beta-MoGe2 (I4/mmm) / MS-PBEl / volume of the conventional unit cell (6 atoms): 89.98 Å³
orthorhombic perovskite bismuth indate (Pna2$_1$, no. 33) / PET-OMat-S (machine-learned potential) / volume of the conventional unit cell (20 atoms): 292.0 Å³